Calculated properties

r²SCAN predicts that Ir₂ScBa₂O₂ (space group No. 139) has a total magnetic moment per formula unit of 0.00 μB. r2SCAN+rVV10 predicts that K₈H₃O (space group No. 166) has a total magnetic moment per formula unit of 0.00 μB. r²SCAN gives GaCoSrO₆ (space group No. 162) (remark: doubtful: two programs disagree under PBEsol; another spin order may be lower) a total magnetic moment per formula unit of 2.25 μB. r²SCAN gives Co₆MnMo (space group No. 187) (remark: doubtful; another spin order may be lower) a total magnetic moment per formula unit of 10.00 μB. r²SCAN gives Pu₃CeP₄ (space group No. 65) a total magnetic moment per formula unit of 15.81 μB. r2SCAN+rVV10 gives HgKRbGe (space group No. 40) a total magnetic moment per formula unit of 0.00 μB. r2SCAN+rVV10 predicts that ErOSeH (space group No. 129) (remark: 4f moments left out) has a total magnetic moment per formula unit of 0.00 μB. r²SCAN gives Zn₂₀Fe₂Zr (space group No. 227) a total magnetic moment per formula unit of 2.92 μB. GGA-PBE predicts that awaruite (Ni₃Fe) has a total magnetic moment per formula unit of 4.73 μB. r²SCAN predicts that HfLa₂O₅ (space group No. 14) has a total magnetic moment per formula unit of 0.00 μB. r²SCAN predicts that nitrogen monosulfide (space group No. 36) has a total magnetic moment per formula unit of 0.00 μB. GGA-PBEsol predicts that VZrH₃ (space group No. 63) (remark: another spin order may be lower) has a total magnetic moment per formula unit of 0.59 μB. r2SCAN+rVV10 gives SnMn₂S₄ (space group No. 65) a total magnetic moment per formula unit of 0.00 μB. GGA-PBEsol predicts that zirconium monoarsenide (space group No. 160) has a total magnetic moment per formula unit of 0.00 μB. r²SCAN gives Ba₂S₃ (space group No. 109) a total magnetic moment per formula unit of 0.00 μB. r²SCAN gives Sc3SiSe2 (space group P-3m1) a total magnetic moment per formula unit of 0.00 μB. GGA-PBEsol predicts that Ge₂FeTaO₆ (space group No. 123) (remark: another spin order may be lower) has a total magnetic moment per formula unit of 2.40 μB. GGA-PBEsol predicts that InMn₃ (space group No. 187) (remark: doubtful; another spin order may be lower) has a total magnetic moment per formula unit of 4.18 μB. HSE predicts that Pd₄Co₃Fe₈Mn (space group No. 99) (remark: another spin order may be lower) has a total magnetic moment per formula unit of 37.19 μB. r²SCAN gives Fe5CoPtCu (space group P4/mmm) (remark: another spin order may be lower) a total magnetic moment per formula unit of 16.32 μB. GGA-PBE gives Ga₃Ni₄Nb (space group No. 229) a total magnetic moment per formula unit of 0.00 μB. r²SCAN gives OsFeNbTaSb₂ (space group No. 25) a total magnetic moment per formula unit of 0.00 μB. HISS predicts that Ni₂Fe₂Mn (space group No. 166) (remark: another spin order may be lower) has a total magnetic moment per formula unit of 11.84 μB. r²SCAN predicts that NiLuGe₂ (space group No. 71) has a total magnetic moment per formula unit of 0.00 μB. GGA-PBE predicts that Co₂₁Lu₂B₆ (space group No. 225) (remark: another spin order may be lower) has a total magnetic moment per formula unit of 21.66 μB. r²SCAN gives Sr₄GeSe₂ (space group No. 122) a total magnetic moment per formula unit of 0.00 μB. r²SCAN predicts that CoFe₃Y₂ (space group No. 166) has a total magnetic moment per formula unit of 6.86 μB. r²SCAN gives Au₂LuNaCl₆ (space group No. 2) a total magnetic moment per formula unit of 0.00 μB. LAK predicts that Fe₂RuBiO₆ (space group No. 146) (remark: another spin order may be lower) has a total magnetic moment per formula unit of 1.0 μB. r²SCAN gives zvyagintsevite (PbPd₃) a total magnetic moment per formula unit of 0.00 μB. r2SCAN+rVV10 gives La2PNSe4 (space group P21/c) a total magnetic moment per formula unit of 0.00 μB. r²SCAN predicts that CrZnTe2 (space group R-3m) (remark: not the ground state) has a total magnetic moment per formula unit of 3.71 μB.